Simulation summary

monoclinic Rb5CuCl6 (#12) by DFT (r2SCAN) → r2SCAN band gap without spin-orbit coupling 2.95 eV
rhombohedral Ag3Sc3ZrSe8 (#166) by DFT (r2SCAN) → r2SCAN band gap without spin-orbit coupling 1.05 eV
Ba3InBi3 (P63/m) by DFT (r2SCAN) → r2SCAN band gap without spin-orbit coupling 0.82 eV
monoclinic C7H8ClN3O4 (#9) by DFT (r2SCAN) → r2SCAN band gap without spin-orbit coupling 2.36 eV
RbTlO2 (R-3m) by DFT (r2SCAN) → r2SCAN band gap without spin-orbit coupling 1.29 eV
tetragonal BaSrS2 (#129) by DFT (r2SCAN) → r2SCAN band gap without spin-orbit coupling 2.62 eV
monoclinic NH4(HF)7F (#14) by DFT (r2SCAN) → r2SCAN band gap without spin-orbit coupling 8.42 eV
trigonal HfMo2O8 (#163) by DFT (r2SCAN) → r2SCAN band gap without spin-orbit coupling 3.65 eV